hexagonal TmPt2Sn [#194]
functional: r²SCAN
reflectance dip wavelength: 460 nm
R_min at the reflectivity dip: 31 %

orthorhombic Zr2Pd8Si [#71]
functional: r²SCAN
reflectance dip wavelength: 670 nm
R_min at the reflectivity dip: 48 %

monoclinic Ba2PtAu [#11]
functional: r²SCAN
reflectance dip wavelength: 520 nm
R_min at the reflectivity dip: 36 %

tetragonal Sc2Ni2Zn [#127]
functional: r²SCAN
reflectance dip wavelength: 480 nm
R_min at the reflectivity dip: 54 %

tetragonal BaCu2Ge2 [#129]
functional: r²SCAN
reflectance dip wavelength: 460 nm
R_min at the reflectivity dip: 29 %

tetragonal LaY3Ag4 [#123]
functional: r²SCAN
reflectance dip wavelength: 520 nm
R_min at the reflectivity dip: 37 %

orthorhombic Mg2PtAg [#47]
functional: r²SCAN
reflectance dip wavelength: 480 nm
R_min at the reflectivity dip: 64 %

hexagonal Sc3PdAl3Ge2 [#189]
functional: r²SCAN
reflectance dip wavelength: 400 nm
R_min at the reflectivity dip: 45 %

Ba2Mg5In5 [Pmmm]
functional: r²SCAN
reflectance dip wavelength: 480 nm
R_min at the reflectivity dip: 61 %

Zr3ZnAl3Ge2 [P-62m]
functional: r²SCAN
reflectance dip wavelength: 680 nm
R_min at the reflectivity dip: 50 %

cubic Sn3Bi [#225]
functional: r2SCAN+rVV10
reflectance dip wavelength: 600 nm
R_min at the reflectivity dip: 81 %

cubic Ac3SnN [#221]
functional: r2SCAN+rVV10
reflectance dip wavelength: 390 nm
R_min at the reflectivity dip: 39 %